Computed values

[HSEsol] tetragonal NaLiS in #129: unit cell volume (Z = 2) = 102.3 Å³